Computed values

cubic TiCo2Zn in Fm-3m, #225 / r²SCAN / unit cell volume 195.4 Å³ / number of atoms in the cell 16 / volume per atom 12.21 Å³
tetragonal Ta2Si in I4/mcm, #140 / GGA-PBEsol / volume of the unit cell 190.0 Å³ / number of formula units Z 4 / volume per atom 15.83 Å³